First-principles data

La$_2$AlInSe$_4$ in Pm by PBEsol => atomic volume 25 Å3/atom
TiCoSi in Pnma, at 8 GPa by PBEsol => atomic volume 12 Å3/atom
BaAu$_2$Si$_2$ in I4/mmm by vdW-DF2 => atomic volume 24 Å3/atom
Ru2GaGe in Fm-3m by r²SCAN => atomic volume 13 Å3/atom